huntite-type GdAl3B4O12; r²SCAN; total spin moment per formula unit: 7.0 μB
Ti5As6 [P-31c]; r²SCAN; net moment per formula unit: 0.00 μB
Al2Ni3 [P4/mmm]; r²SCAN; magnetic moment: 0.21 μB per formula unit
Sn3SrTe4 [P4/mmm]; r²SCAN+rVV10; total magnetic moment: 0.00 μB/formula unit
ScCo6InN2 [P4/mmm]; RPBE (remark: another spin order may be lower); net magnetic moment: 5.43 μB/formula unit
Al13Au10Sm2 [I-4m2]; r²SCAN (remark: 4f moments left out); magnetic moment: 0.00 μB per formula unit
Ti2MnI6 [P-3m1]; r²SCAN+U+rVV10; net magnetic moment: 0.00 μB per formula unit
Ge5Sb4I10 [P-3m1]; r²SCAN+rVV10; net moment: 0.00 μB/formula unit
Ga14Fe7Zr9 [Fm-3m]; PBE; net magnetisation: 0.00 μB per formula unit
B5C6N5 [P-6m2]; r²SCAN+rVV10; total spin moment: 0.00 μB/formula unit
ScPSe [Pnma]; r²SCAN+rVV10; magnetic moment: 0.00 μB/formula unit
RuTaO4 [I41md]; r²SCAN; magnetic moment: 1.00 μB per formula unit
BiSnBa3Cs [R3m]; r²SCAN; net magnetic moment per f.u.: 0.00 Bohr magnetons
NpSb [P4/mmm]; rVV10; net moment per formula unit: 4.5 μB
FeNiAg2F7 [Imma]; PBE+U; magnetic moment: 3.00 μB/formula unit
AlIn3P4 [P-43m]; r²SCAN; magnetic moment: 0.00 μB per formula unit